At the PBEsol level, ordered Cd₀.₂₅Zn₀.₇₅Se₀.₂₅Te₀.₇₅ in Amm2 ((010) biaxial strain, ε = +0.5%) (remark: doubtful) shows a mean electronic relative permittivity of 8.841 and a long-wavelength refractive index (mean over directions) of 2.973.
According to r²SCAN, MgZnGeO4 in Imma has a mean electronic relative permittivity of 3.586 and a long-wavelength refractive index (mean over directions) of 1.894.
According to PBEsol, Ba₂HfPtO₆ in Fm3̄m has a mean electronic relative permittivity of 5.888, a long-wavelength refractive index (mean over directions) of 2.427 and a birefringence (extraordinary less ordinary index) of 0.000.